| crystal | symmetry | method | result |
|---|---|---|---|
| monoclinic Y5GaTe5 | C2/m, No. 12 | r2SCAN+rVV10 | Fermi-level DOS projected onto Y 4d orbitals (per eV per Y atom) 0.14; Fermi-level DOS projected onto Ga 4s orbitals (per eV per Ga atom) 0.00; Fermi-level DOS projected onto Ga 4p orbitals (per eV per Ga atom) 0.29; Fermi-level DOS projected onto Te 5s orbitals (per eV per Te atom) 0.001; Fermi-level DOS projected onto Te 5p orbitals (per eV per Te atom) 0.036 |
| monoclinic CrTi2S6 | C2/m, No. 12 | r2SCAN+rVV10 | Fermi-level DOS projected onto Cr 3d orbitals (per eV per Cr atom) 0.39; Fermi-level DOS projected onto Ti 3d orbitals (per eV per Ti atom) 0.090; Fermi-level DOS projected onto S 3p orbitals (per eV per S atom) 0.30 |